First-principles data

We ran DFT (r2SCAN) on ScZrNi4In2 (space group #187) and found that its shear modulus μ is 49.1 GPa, its Young's modulus is 131 GPa, its ν is 0.34, its ρ is 7.86 g/cm^3, its bulk modulus is 134 GPa and its universal elastic anisotropy (AU) is 0.06.
We ran DFT (r2SCAN) on MgZnO2 (space group #187) and found that its bulk modulus B is 149 GPa.
When MgZn4 (space group #63) is calculated with DFT (r2SCAN), the resistivity–mean free path product along the worst axis is 17.4 ×10⁻¹⁶ Ω m².
When conduction electrons in half-Heusler YPdBi (space group #216) is calculated with r2SCAN + SOC (remark: The undoped crystal's own electrons and holes change the coefficient by 10 μV/K or more up to 10¹⁹ per cm³ at 300 K, up to 10²⁰ at 600 K and up to 10²⁰ at 900 K, and the second set's often at heavier doping and lower temperature too. Those values, of which some even have their sign reversed, hang on the gap, and on giving electrons and holes the same relaxation time. HSE06 gives these bands a gap of 0.12 eV), the thermopower at 600 K for a doping level of 1e+18 cm⁻³ is -12 μV K⁻¹, the thermopower at 600 K for a doping level of 1e+19 cm⁻³ is -40 μV K⁻¹, the thermopower at 600 K for a doping level of 1e+20 cm⁻³ is -193 μV K⁻¹ and the thermopower at 600 K for a doping level of 1e+21 cm⁻³ is -101 μV K⁻¹.
We ran r2SCAN with HSE06 band edges on a N-on-O substitution (N(O)) in KBaYSi2O7 (space group #14) (site 4e at 0.18 0.7 0.76) (remark: further charges may be stable) and found that its emission FWHM at 300 K for electron capture in charge state 0 is 0.81 eV.
We ran DFT (r2SCAN) on NbRh4Ga3 (space group #51) and found that its mean Bader basin volume V_Bader of Nb is 12.3 Å^3, its mean Bader basin volume V_Bader of Rh is 16.7 Å^3 and its mean Bader basin volume V_Bader of Ga is 11.7 Å^3.
We ran DFT (r2SCAN) on β-Ge3N4 (space group #176) and found that its average linear thermal expansion coefficient at 300 K is 1.7 ×10⁻⁶ K⁻¹, its mean coefficient of linear thermal expansion from 300 to 1000 K is 3.1 ×10⁻⁶ K⁻¹, its coefficient of thermal expansion at 300 K in the full quasiharmonic approximation is 1.7 ×10⁻⁶ K⁻¹, its average Gruneisen parameter at 300 K is 0.44, its thermal pressure coefficient γV at 300 K is 0.97 MPa/K and its zero-point volume expansion is 0.63 % of volume.
When the CdCN2(11-20) (R-3m)/ThSiO4(100) (I41/amd) interface is calculated with r2SCAN+rVV10 with HSE06 band edges, the valence band offset Ev(CdCN2) − Ev(ThSiO4) is 1.97 eV and the conduction band offset Ec(CdCN2) − Ec(ThSiO4) is -1.23 eV.
When K2SrCaF6 (space group #14) is calculated with DFT (r2SCAN), the Sr quadrupolar coupling magnitude is 13.3 MHz, the frequency of the uppermost Sr NQR line is 2.18 MHz, the electric field gradient Vzz at Ca is 0.64 ×10²¹ V/m², the quadrupole asymmetry parameter for calcium is 0.39, the Ca quadrupolar coupling magnitude is 0.634 MHz and the frequency of the uppermost Ca NQR line is 0.134 MHz.
We ran DFT-PBEsol on D022 VAl3 (+6.75% shear strain between [100] and [001]) and found that its theoretical Eg is 0.0 eV.
When a vacant Si site (Va(Si)) in Y4Si2O7S3 (space group #141) (in the growth that favours it most) is calculated with r2SCAN with HSE06 band edges (remark: further charges may be stable), the formation energy (EF = Eg/2) is 2.90 eV.
We ran vdW-DF-cx on ScAsS3 (space group #148) and found that its formation energy is -1.0 eV/atom.